## Ag2Ga2TeSe3 (#5)
G0W0@r²SCAN (with r²SCAN's spin-orbit coupling added) results
calculated difference between the direct and fundamental band gaps (G0W0+SOC): 0.00 eV